1. monoclinic zirconia in P21/c, monoclinic, scandium–titanium complex (Sc_{Zr}–Ti_{Zr}): PBE0 (0/-) CTL above the VBM 0.95 eV, (-/2-) CTL above the VBM 4.35 eV
2. As2O5 in P212121, Si on As's site, site 4a at 0.12 0.03 0.28: DD-RSH-CAM (remark: further charges may be stable) (0/-) CTL above the VBM 2.33 eV, (0/-) CTL below the CBM 3.59 eV
3. orthorhombic KSnO(PO4) in Pna21, orthorhombic, carbon on the oxygen site, 4a site at (0.11, 0.82, 0.53): DFT-HSE06 (2+/+) CTL above the VBM 2.02 eV, (2+/+) CTL below the CBM 3.17 eV, (-/2-) CTL above the VBM 4.89 eV, (-/2-) CTL below the CBM 0.29 eV
4. TiAs2O7 in C2/c, F on O's site, site 8f at 0.11 0.18 0.13: DFT-HSE06 (+/-) CTL above the VBM 3.43 eV, (+/-) CTL below the CBM 1.15 eV
5. Ba(OH)I in Pnma, I vacancy: r2SCAN+rVV10 with HSE06 band edges (+/0) CTL above the VBM 3.84 eV, (+/0) CTL below the CBM 1.43 eV, (0/-) CTL above the VBM 4.80 eV, (0/-) CTL below the CBM 0.47 eV
6. LiN3 in C2/m, C on N's site, site 2d at 0 0.5 0.5: DFT-HSE06 (remark: further charges may be stable) (0/-) CTL above the VBM 1.31 eV, (0/-) CTL below the CBM 3.71 eV
7. α-alumina in R-3c, rhombohedral, carbon–hydrogen complex (C_{Al}–H_{i}): DFT-r2SCAN (remark: C_Al–H_i(-2) has rearranged away from the named sites) (0/2-) CTL above the VBM 4.81 eV
8. Y2MgSe4 in Fd-3m, F on Se's site: r2SCAN+rVV10 with HSE06 band edges (+/0) CTL above the VBM 2.13 eV, (+/0) CTL below the CBM 0.04 eV
9. orthorhombic tellurium dioxide in Fdd2, orthorhombic, manganese on the tellurium site: DFT-HSE06 (2+/+) CTL above the VBM 0.01 eV, (2+/+) CTL below the CBM 4.39 eV, (+/0) CTL above the VBM 0.33 eV, (+/0) CTL below the CBM 4.07 eV, (0/-) CTL above the VBM 1.04 eV, (0/-) CTL below the CBM 3.36 eV
10. 2H-WSe2 in P63/mmc, interstitial As: r2SCAN+rVV10 with HSE06 band edges (remark: further charges may be stable) (2+/0) CTL above the VBM 0.24 eV, (2+/0) CTL below the CBM 1.26 eV, (0/-) CTL above the VBM 0.33 eV, (0/-) CTL below the CBM 1.17 eV
11. c-silicon, zinc–iron complex (Zn_{Si}–Fe_{i}): DFT-HSE06 (0/-) CTL above the VBM 0.77 eV, (0/-) CTL below the CBM 0.37 eV
12. monoclinic Ag2TeS3 in Cc, monoclinic, sulfur vacancy, 4a site at (0.26, 0.46, 0.68): r2SCAN with HSE06 band edges (remark: further charges may be stable) (2+/0) CTL above the VBM 0.49 eV, (2+/0) CTL below the CBM 1.78 eV
13. monoclinic CdZn2Te3 in Cc, monoclinic, antisite tellurium on the zinc sublattice, 4a site at (0.0, 0.42, 0.0): r2SCAN+rVV10 with HSE06 band edges (-/2-) CTL above the VBM 1.57 eV, (-/2-) CTL below the CBM 0.44 eV
14. Si42.86N57.14 glass, titanium in an interstitial position, site-averaged: DFT-r2SCAN (remark: the same calculation in HSE06 failed its lab check in oxides; a learned potential made the glass) (3+/2+) CTL above the VBM 0.38 eV, (2+/+) CTL above the VBM 1.47 eV, (+/0) CTL above the VBM 1.71 eV, (3+/+) CTL above the VBM 0.93 eV, (2+/0) CTL above the VBM 1.59 eV
15. tetragonal BaZnAsF in P4/nmm, tetragonal, cobalt on the zinc site: r2SCAN with HSE06 band edges (0/-) CTL above the VBM 0.93 eV
16. rhombohedral LiTbSe2 in R-3m, rhombohedral, terbium interstitial: DFT-HSE06 (remark: further charges may be stable; 4f levels left out) (3+/2+) CTL above the VBM 2.17 eV, (3+/2+) CTL below the CBM 0.14 eV, (2+/+) CTL above the VBM 2.24 eV, (2+/+) CTL below the CBM 0.06 eV, (+/0) CTL above the VBM 2.29 eV, (+/0) CTL below the CBM 0.02 eV
17. orthorhombic MgCd2ZnO4 in Imma, orthorhombic, lithium on the magnesium site: DFT-HSE06 (0/-) CTL above the VBM 0.03 eV, (0/-) CTL below the CBM 1.89 eV
18. monoclinic Sr2Ti3O8 in C2/m, monoclinic, chromium on the titanium site, Wyckoff site 4h, x = 0, y = 0.27, z = 0.5: DFT-HSE06 (2+/+) CTL above the VBM 0.97 eV, (2+/+) CTL below the CBM 3.52 eV, (+/0) CTL above the VBM 1.67 eV, (+/0) CTL below the CBM 2.82 eV, (0/-) CTL above the VBM 1.96 eV, (0/-) CTL below the CBM 2.53 eV
19. 4H-silicon carbide in P63mc, hexagonal, chlorine on the carbon site: DFT-HSE06 (0/-) CTL above the VBM 2.81 eV, (0/-) CTL below the CBM 0.33 eV
20. monoclinic Ba2ZnSi2O7 in C2/c, monoclinic, antisite silicon on the zinc sublattice: r2SCAN with HSE06 band edges (remark: further charges may be stable) (2+/0) CTL above the VBM 4.68 eV, (2+/0) CTL below the CBM 1.24 eV
21. tetragonal gallium monoxide in P41212, tetragonal, oxygen vacancy: DFT-HSE06 (2+/0) CTL above the VBM 1.54 eV, (2+/0) CTL below the CBM 3.32 eV, (0/-) CTL above the VBM 3.98 eV, (0/-) CTL below the CBM 0.88 eV, (-/2-) CTL above the VBM 4.31 eV, (-/2-) CTL below the CBM 0.55 eV
22. tetragonal InGaAs2 in I-42d, tetragonal, oxygen on the arsenic site: r2SCAN+rVV10 with HSE06 band edges (remark: further charges may be stable) (+/-) CTL above the VBM 0.63 eV, (+/-) CTL below the CBM 0.23 eV
23. corundum-type indium sulfide, fluorine on the sulfur site: DD-RSH-CAM (+/0) CTL above the VBM 1.57 eV, (+/0) CTL below the CBM 0.00 eV
24. monoclinic BaAs2 in Pc, monoclinic, oxygen on the arsenic site, 2a site at (0.9, 0.35, 0.71): DD-RSH-CAM (+/-) CTL above the VBM 0.26 eV, (+/-) CTL below the CBM 0.53 eV